bixbyite In2O3 in Ia-3, Ga on In's site next to Zn on In's site by hybrid DFT (HSE06) (remark: the host may rearrange around Ga_In–Zn_In(+1)) => net spin moment (charge +1) 2 μB